Computed values

crystal  symmetry  system  method  remark  result
BaTa2O6  P-31m  Ba self-interstitial  r2SCAN with HSE06 band edges  further charges may be stable  unpaired electrons (charge +2) 0.00; unpaired electrons (charge +1) 1; unpaired electrons (charge 0) 0.00
SrZnO2  P3_121  for T = 300 K  r2SCAN  -  median free path (heat carriers) 3.6 nm; median speed (heat carriers) 2.0 km/s; median lifetime (heat carriers) 1.9 ps
C3H14N2O11S2U  P2/c  -  r2SCAN+rVV10  -  electrons per atom (filled shells, N 2p) 4.0; band centre from the valence band top (filled shells, N 2p) -6.82 eV; electrons per atom (filled shells, H 1s) 0.6; band centre from the valence band top (filled shells, H 1s) -5.71 eV; electrons per atom (filled shells, U 6d) 1.7; band centre from the valence band top (filled shells, U 6d) -3.56 eV
P6/mmm Li3N(10-10) on I41/a BaWO4(112)  -  -  r2SCAN+rVV10  -  work of separation 0.695 J/m²; shortest distance across 1.90 Å; interface dipole -0.409 eV